Computed values

PET-MAD-S 1.6+D3(BJ) (machine-learned potential) run on W4Te3Se5 in Cm finished: volume of the unit cell = 542.4 Å³, number of formula units Z = 2
r²SCAN run on Ga2SiSe in I-42d, tetragonal finished: conventional cell volume = 370.2 Å³, number of atoms in the cell = 16, volume per atom = 23.14 Å³
rev-vdW-DF2 run on LuIn3 in Pm-3m, cubic finished: volume of the conventional unit cell = 95.58 Å³, number of atoms in the cell = 4
MACE-MPA-0 (machine-learned potential) run on K3MoBr6 in Fm-3m finished: cell volume (40 atoms) = 1488 Å³
GGA-PBEsol run on CoPd2Te2 in Ibam, orthorhombic finished: volume of the unit cell (20 atoms) = 353.2 Å³, volume per atom = 17.66 Å³
MACE-MPA-0 (machine-learned potential) run on PbRu2SnO6 in P4/mmm, tetragonal finished: conventional cell volume = 127.7 Å³, number of atoms in the cell = 10
r²SCAN run on post-spinel NaMn2O4 finished: volume of the unit cell (28 atoms) = 280.3 Å³, volume per atom = 10.01 Å³
r²SCAN run on LiEu2RuO6 in P21/c, monoclinic finished: unit cell volume = 232.4 Å³, number of formula units Z = 2